Computed values

r²SCAN run on Mg3Zr5 (space group Amm2, #38) (remark: the magnetic order is undecided) finished: magnetic moment per atom = 0.09 Bohr magnetons per atom
r²SCAN run on Ca3O2 (space group P-3, #147) (remark: the magnetic order is undecided) finished: magnetic moment per atom = 0.03 Bohr magnetons per atom
r2SCAN+U run on MnAl2TeO8 (space group Cmmm, #65) finished: magnetic moment per atom = 0.00 Bohr magnetons per atom
r²SCAN run on Cu4AgAu3 (space group I4/mmm) finished: magnetic moment per atom = 0.00 Bohr magnetons per atom
r²SCAN run on Fe2Ga3N5 (space group Cmc21, #36) finished: magnetic moment per atom = 0.00 Bohr magnetons per atom
TM run on MnN (space group I4/mmm, #139), ε_biax = +1% in the (001) plane finished: magnetic moment per atom = 0.00 Bohr magnetons per atom
LDA run on CoAu4Cu5 (space group P3m1, #156) finished: magnetic moment per atom = 0.19 Bohr magnetons per atom
r²SCAN run on BaFe2Al9 (space group P6/mmm, #191) finished: magnetic moment per atom = 0.00 Bohr magnetons per atom
HSE06+D3 run on GaAl2Te3 (space group C2/m) finished: magnetic moment per atom = 0.00 Bohr magnetons per atom
r²SCAN run on NbV2Ga (space group P4/mmm) finished: magnetic moment per atom = 0.00 Bohr magnetons per atom
HLE17 run on Na3HoCl6 (space group P21/c), (010) surface, 7.2 Å film finished: magnetic moment per atom = 0.40 Bohr magnetons per atom
r²SCAN run on Mn3InC (space group Pm-3m) (remark: the magnetic order is undecided) finished: magnetic moment per atom = 0.00 Bohr magnetons per atom
r²SCAN run on LiNi8Ga3O16 (space group C2, #5) (remark: the magnetic order is undecided) finished: magnetic moment per atom = 0.36 Bohr magnetons per atom
r2SCAN+rVV10 run on Ca6AlSb2 (space group P-62m, #189) finished: magnetic moment per atom = 0.11 Bohr magnetons per atom
r²SCAN run on CuCo2S4 (space group Fd-3m) finished: magnetic moment per atom = 0.00 Bohr magnetons per atom
r2SCAN+U run on Tl2FeIrO6 (space group R-3, #148) finished: magnetic moment per atom = 0.00 Bohr magnetons per atom
r²SCAN run on ScSbS3 (space group P21/m, #11) finished: magnetic moment per atom = 0.00 Bohr magnetons per atom
r2SCANh run on Mg16In7AlP8N32 (space group Cm, #8) finished: magnetic moment per atom = 0.00 Bohr magnetons per atom
r2SCAN+rVV10 run on Li3Y3USe8 (space group R-3m, #166) finished: magnetic moment per atom = 0.00 Bohr magnetons per atom
r²SCAN run on KMg2PTe (space group C2/m) finished: magnetic moment per atom = 0.00 Bohr magnetons per atom
r²SCAN run on MgCoIrSn (space group F-43m, #216) finished: magnetic moment per atom = 0.00 Bohr magnetons per atom
r2SCAN+U run on CoRuAsO6 (space group P-31c) finished: magnetic moment per atom = 0.00 Bohr magnetons per atom
r2SCAN+U run on ZrV3O9 (space group Cc, #9) finished: magnetic moment per atom = 0.08 Bohr magnetons per atom
r²SCAN run on Nb3Fe (space group P21/m, #11) finished: magnetic moment per atom = 0.09 Bohr magnetons per atom